| compound | space group | case | functional | result |
|---|---|---|---|---|
| La2NiCoO6 | #148 | - | r²SCAN+U | phonon entropy at 50 K 14 J/(mol K); phonon entropy at 100 K 54 J/(mol K); phonon entropy at 200 K 140 J/(mol K); phonon entropy at 298 K 214 J/(mol K); phonon entropy at 600 K 369 J/(mol K); phonon entropy at 1000 K 492 J/(mol K) |
| CsVCl3 | P63/mmc | - | r²SCAN+U+rVV10 | CV at 50 K 45.0 J/(mol K); CV at 100 K 82.0 J/(mol K); CV at 200 K 109.5 J/(mol K); CV at 298 K 117.5 J/(mol K); CV at 600 K 123.0 J/(mol K); CV at 1000 K 124.0 J/(mol K) |
| CoPt3 | Pm-3m | +0.75% uniaxial strain along [110] | PBEsol+DMFT | coefficient of the T-linear term in the electronic heat capacity 88.80 mJ/(mol K²) |
| MgHf6Zr | #38 | - | r²SCAN | E_hull 56 meV atom⁻¹; cohesive energy 5.65 eV per atom; DOS at the Fermi level 0.61 per eV per atom; Sommerfeld parameter γ from the bare DOS at EF 11.44 mJ/(mol K²); crystallographic density Dx 11.03 g cm⁻³; formation energy with SOC 0.048 eV per atom |
| L10 CoNi | #123 | - | PBEsol+DMFT | coefficient of the T-linear term in the electronic heat capacity 40.70 mJ/(mol K²) |
| SnB2O3F2 | P31m | - | r²SCAN+rVV10 | CV at 50 K 19.2 J/(mol K); CV at 100 K 48.0 J/(mol K); CV at 200 K 89.6 J/(mol K); CV at 298 K 120.0 J/(mol K); CV at 600 K 168.0 J/(mol K); CV at 1000 K 186.4 J/(mol K) |
| CaYPd4In2 | #187 | - | r²SCAN | E_hull 11 meV atom⁻¹; cohesive energy 4.22 eV per atom; DOS at the Fermi level 0.50 per eV per atom; Sommerfeld parameter γ from the bare DOS at EF 9.36 mJ/(mol K²); crystallographic density Dx 7.97 g cm⁻³ |
| Sr3Cu2Zn2As4 | #164 | - | r²SCAN | CV at 50 K 101 J/(mol K); CV at 100 K 200 J/(mol K); CV at 200 K 252 J/(mol K); CV at 298 K 264 J/(mol K); CV at 600 K 272 J/(mol K); CV at 1000 K 274 J/(mol K) |
| In2Ga3P3S3 | #25 | - | r²SCAN | phonon entropy at 50 K 41 J/(mol K); phonon entropy at 100 K 110 J/(mol K); phonon entropy at 200 K 233 J/(mol K); phonon entropy at 298 K 326 J/(mol K); phonon entropy at 600 K 506 J/(mol K); phonon entropy at 1000 K 644 J/(mol K) |
| Sc2HfPt3Ge3 | #38 | - | r²SCAN | E_hull 85 meV atom⁻¹; cohesive energy 5.83 eV per atom; DOS at the Fermi level 0.59 per eV per atom; Sommerfeld parameter γ from the bare DOS at EF 12.60 mJ/(mol K²); crystallographic density Dx 11.65 g cm⁻³; formation energy with SOC -1.024 eV per atom |
| RbCuO2 | Cmcm | - | a learned potential, quasi-harmonic to first order, at constant pressure, without any electrons' part, on a structure that the potential relaxed and DFT didn't | constant-pressure heat capacity at 300 K from a machine-learning potential 81.2 J/(mol K) |
| Pd8GaAl2 | #12 | - | r²SCAN | E_hull 33 meV atom⁻¹; cohesive energy 4.51 eV per atom; DOS at the Fermi level 0.34 per eV per atom; Sommerfeld parameter γ from the bare DOS at EF 8.9 mJ/(mol K²); crystallographic density Dx 10.06 g cm⁻³ |